Computed values

La<sub>8</sub>GeSb<sub>3</sub>Te<sub>4</sub> (R-3m) by r2SCAN+rVV10 -> electric field gradient V<sub>zz</sub> at Ge 0.83 ×10²¹ V/m², Ge-site field-gradient asymmetry parameter 0.00, Ge NQCC (absolute value) 3.95 MHz, max. NQR freq. (Ge) 0.658 MHz, electric field gradient V<sub>zz</sub> at Sb 1.78 ×10²¹ V/m², Sb-site field-gradient asymmetry parameter 0.49
La<sub>2</sub>Ni<sub>15</sub>Rh<sub>2</sub> (R-3m) by r2SCAN -> La 5d projected DOS at the Fermi level (states/eV per La atom) 0.26, La 4f projected DOS at the Fermi level (states/eV per La atom) 0.047, Ni 3d projected DOS at the Fermi level (states/eV per Ni atom) 0.89, Rh 4d projected DOS at the Fermi level (states/eV per Rh atom) 1.23
La2GeS5 (P21/c) by r2SCAN -> heat capacity per unit mass at constant volume and 298 K 0.357 kJ/(kg K)
CdI2-type SiS2 (P-3m1), at 1.5 GPa by rev-vdW-DF2 -> lowest Γ-point phonon frequency excluding acoustic modes (imaginary reported as negative) 236.1 1/cm, mean phonon thermal conductivity κ<sub>ph</sub> at a temperature of 300 K 25.50 W/m-K, κ<sub>lat</sub> ⊥ c at 300 K 35.66 W/m-K, c-axis phonon thermal conductivity κ<sub>ph</sub> at T = 300 K 5.167 W/m-K, average κ<sub>L</sub> at 300 K (isotopically pure) 25.92 W/m-K
Sr2(CN2)Cl2 (C2/m), Sr vacancy by r2SCAN with HSE06 band edges -> ZPL position for electron capture by a center of charge -1 3.33 eV, Franck–Condon relaxation energy on electron trapping by the -1 charge state 0.93 eV, mean phonon energy of the q → q − 1 electron-capture transition with q = -1 57 meV, lower-bound Huang-Rhys factor for capture of an electron by the defect with charge -1 16.3, classical electron capture barrier ΔE<sub>b</sub> (initial charge -1) 1.56 eV, free-to-bound emission peak (radiative electron capture, initial q = -1) 2.41 eV
C<sub>10</sub>H<sub>6</sub>F<sub>3</sub>N (P2<sub>1</sub>2<sub>1</sub>2<sub>1</sub>) by r2SCAN+rVV10 -> ΔE<sub>hull</sub> 304 meV atom⁻¹, cohesive energy E<sub>c</sub> 5.27 eV/atom, ρ 1.64 g/cc
I-42m Ag2ZnSnS4(001) on P4/nmm WO3(001) by r2SCAN+rVV10 with HSE06 band edges -> hole barrier from Ag<sub>2</sub>ZnSnS<sub>4</sub> into WO<sub>3</sub> 1.71 eV, electron barrier from WO<sub>3</sub> into Ag<sub>2</sub>ZnSnS<sub>4</sub> 1.38 eV
Cs<sub>2</sub>LiCuH<sub>4</sub> (Fddd) by r2SCAN -> effective mass of electrons 0.44 mₑ
Ru(11-20)–MoSSe monolayer (S side down) interface by r2SCAN+rVV10 -> unrelaxed interfacial cleavage energy 2.239 J m-2, monolayer–substrate separation 1.874 angstrom, contact work function 4.456 eV, E<sub>vac</sub>(with sheet) − E<sub>vac</sub>(without sheet) -0.035 eV
C<sub>15</sub>H<sub>14</sub>FNO<sub>4</sub> (Pc) by r2SCAN+rVV10 shifted to the HSE06 gap -> 589 nm refractive index for polarization 20° off the c-axis 1.63, refractive index for 589 nm light polarised at an angle of 32° to the a-axis 1.74, RI at 589 nm (along b) 1.79
W2NiRu (Cmcm), (001) surface, no spin by r2SCAN -> surface energy 2.83 J m-2
NiB<sub>12</sub> (R-3m) by r2SCAN -> E<sub>f</sub> 0.10 eV/atom
Sr<sub>2</sub>Zn<sub>2</sub>O<sub>2</sub>SeS (P3m1), substitutional Li on the Zn site, crystallographic site 1c: x/a = 2/3, y/b = 1/3, z/c = 0.26 by r2SCAN with HSE06 band edges (remark: further charges may be stable) -> ZPL position for electron capture by a center of charge 0 2.70 eV, Franck–Condon relaxation energy on electron trapping by the 0 charge state 0.70 eV, mean phonon energy of the q → q − 1 electron-capture transition with q = 0 38 meV, lower-bound Huang-Rhys factor for capture of an electron by the defect with charge 0 18.5, classical electron capture barrier ΔE<sub>b</sub> (initial charge 0) 1.44 eV, free-to-bound emission peak (radiative electron capture, initial q = 0) 2.00 eV
NdY3S6 (P21/m), at 300 K by r2SCAN -> median phonon mean free path for heat conduction 36 nm, median group velocity v<sub>g</sub> of the heat carriers 2.6 km/s, median relaxation time of heat-carrying phonons 13 ps
Ni2RhIr3 (C2/c) by r2SCAN -> local magnetic moment on Ni 0.22 Bohr magnetons, local magnetic moment on Rh 0.07 Bohr magnetons
TaW<sub>3</sub> (R-3m) by r2SCAN -> small-sphere absorption in water over the 400–700 nm range 12 μm²/μm³, small-sphere absorption in water over the 700–1350 nm range 4.3 μm²/μm³